First-principles data

Pb4S3O5 (P1) was studied in r2SCAN, where its cell volume (Z = 1) equals 215.9 Å³. Within r2SCAN+rVV10, orthorhombic Ac2RaTe3S3 (Pmmn) is found to have a unit-cell volume (Z = 2) of 547.4 Å³. Within PBE+D3(BJ), monoclinic Ge5SiP6 (Cm) is found to have a volume of the unit cell (Z = 2) of 470.6 Å³. tetragonal NbAs (I41md) was studied in SevenNet-0 (machine-learned potential), where its cell volume V equals 143.9 Å³ and its number of atoms in the cell equals 8.